Computed values

According to r2SCAN+U+rVV10 shifted to the HSE06 gap, CsSrTiI<sub>6</sub> (P1, #1) has a refractive index at 589 nm (at 23° from a) of 2.12, a refractive index at 589 nm (at 58° from b) of 2.16 and a refractive index at 589 nm (at 33° from b) of 2.20.

At the HSE06 level, Sr8PtAu (C2/m) shows a formation energy of -0.37 eV/atom.

At the r2SCAN+rVV10 level, C<sub>10</sub>H<sub>20</sub>N<sub>2</sub>NiS<sub>4</sub> (P2<sub>1</sub>/c, #14) shows a hole mass (along a) of 4.2 m_e.

At the r²SCAN level, Cu2NiPS4 (I-4) shows a largest spin moment within a sphere of 0.76 μB.